crystal & symmetry & case & lab value & functional & remark & result \\
\hline
tetragonal TiCrSbO$_{6}$ & P4$_{2}$nm & - & - & r2SCAN+U & - & separation of the two highest valence bands in the VBM spin channel 0.00 eV \\
hexagonal Sn$_{3}$Hf$_{5}$Ge & P6$_{3}$/mcm & 119Sn Mössbauer resonance & - & r²SCAN & - & δ(Sn) relative to CaSnO$_{3}$ or SnO$_{2}$ 1.62 mm/s; quadrupole splitting (QS) at the Sn site 0.77 mm/s; V$_{zz}$ at the Sn nucleus -8.31 ×10²¹ V/m²; η of the EFG at Sn 0.89 \\
monoclinic Ir$_{3}$Ru$_{2}$La$_{8}$ & C2/m & - & - & r²SCAN & - & occupation n_5d per La atom 2.1; centroid of the occupied La 5d PDOS (E$_{F}$ = 0) -2.10 eV; occupation n_4f per La atom 0.2; centroid of the occupied La 4f PDOS (E$_{F}$ = 0) -1.88 eV; occupation n_4d per Ru atom 7.5; centroid of the occupied Ru 4d PDOS (E$_{F}$ = 0) -1.77 eV \\
tungsten sulfoselenide/hafnium disulfide heterobilayer & - & - & - & r2SCAN+rVV10 with HSE06 band edges & this method failed a lab check: barrier for holes & band offset VBM(HfS$_{2}$) − VBM(WSeS) -0.965 eV \\
Ag2InGaSe4 & I-4 & Mg on Ga's site, in the growth that favours it most & - & r2SCAN+rVV10 with HSE06 band edges & - & formation energy E$_{f}$ of the defect with charge 0 for a Fermi level at the top of the valence band 1.03 eV; formation energy E$_{f}$ of the defect with charge -1 for a Fermi level at the top of the valence band 1.08 eV \\
B2 OsTi & Pm$\bar{3}$m & - & - & r²SCAN & - & bulk elastic modulus 264 GPa \\
tetragonal CuCoYSi$_{2}$ & I$\bar{4}$m2 & - & - & r²SCAN & - & site-resolved magnetic moment (Co) 1.34 μ_B; site-resolved magnetic moment (Cu) 0.08 μ_B \\
tetragonal SnAg$_{7}$Sr$_{2}$ & P$\bar{4}$m2 & - & - & r²SCAN & - & mean atomic volume 24 Å3/atom \\
monoclinic Sn$_{2}$Na$_{6}$Se$_{7}$ & C2/c & - & - & r2SCAN+SOC & - & r2SCAN-calculated gap including spin-orbit effects 1.92 eV \\
Hf2CoRhBi2 & Pm & - & - & r²SCAN & - & shortest Hf–Co bond length 2.64 Å; shortest Co–Bi bond length 2.66 Å; shortest Hf–Rh bond length 2.71 Å; shortest Rh–Bi bond length 2.74 Å \\
tetragonal AgTi$_{2}$ & I4/mmm & uniaxial strain ε = -1% along [100] & - & r²SCAN & - & min. optical phonon freq. at Γ (imag. as negative) 128.1 cm⁻¹ \\
In3GaS4 & Cm & -1% biaxial strain in the (100) plane & - & TPSSh & - & computed min. direct gap 1.790 eV \\
(10$\bar{1}$4)-oriented rhombohedral BaNb$_{2}$O$_{11}$P$_{2}$ surface & R$\bar{3}$c & O termination above O, O and Nb, from the bulk band edges & - & r²SCAN & - & surface IP 9.3 eV \\
AgInTe2 & I-42d & (110) surface, ending in AgInTe2 over AgInTe2, from the bulk band edges & - & HSE06 & - & surface EA 4.5 eV \\
orthorhombic AgCsF$_{2}$ & Cmcm & - & - & r²SCAN & - & electron effective mass along c 0.56 mₑ; m$_{e}$*[010] 0.57 mₑ; effective mass of electrons along the crystallographic a axis 0.61 mₑ \\
orthorhombic GaCsH$_{4}$ & Pnma & - & - & r2SCAN+SOC & - & SOC-induced valence-band spin splitting 0.00 meV; valence-band linear Rashba/Dresselhaus spin-splitting coefficient 0.00 eV Å; spin splitting of the conduction band 0.00 meV; spin-splitting coefficient α$_{CB}$ 0.00 eV Å \\
ZnAg5 & P4/mmm & - & - & PET-OMAD-S (machine-learned potential) & - & mean atomic volume 16 Å3/atom \\
orthorhombic Ca$_{3}$BCNCl$_{2}$ & Pnma & - & density = 2.53 g/cm³ (orthorhombic, X-ray density) & r²SCAN & - & E_above_hull 0.0 meV/atom; atomisation energy per atom 5.03 eV atom⁻¹; calculated density 2.54 g/cm³ \\
tetragonal Rh$_{3}$RuLa$_{2}$Sb$_{4}$ & P$\bar{4}$m2 & - & - & r²SCAN & - & shortest Rh–Sb bond length 2.60 Å; shortest Ru–Sb bond length 2.65 Å; shortest La–Sb bond length 3.44 Å \\
Fr$_{4}$IBr$_{3}$ & #65 & - & - & r2SCAN+rVV10 & - & shortest Fr–Br bond length 3.65 Å; shortest Fr–I bond length 3.83 Å \\
monoclinic BiAg$_{3}$Y$_{2}$S$_{6}$ & C2/m & - & - & r²SCAN & - & mean atomic volume 22 Å3/atom \\
NiV2Te2O10 & P-1 & - & - & r2SCAN+U & - & electron effective mass m* along a direction tilted 39° from the reciprocal axis b* 2.4 mₑ; effective electron mass at 40° to the ab-plane normal 7.5 mₑ; electron effective mass in a direction tilted 3 degrees from the a axis 18 mₑ \\
monoclinic CeAs$_{5}$ & P2$_{1}$/m & same cell size and shape as CeP$_{5}$ & - & PBEsol & - & average nearest-neighbor distance ⟨d$_{NN}$⟩ 2.484 Å; mean distance between the As site and its first-shell neighbors 2.435 Å \\
NiB on Cd2SeTe(001) & - & - & - & r2SCAN with HSE06 band edges & this method failed its lab check & Schottky barrier height for electrons 0.08 eV; Schottky barrier height for holes 1.02 eV \\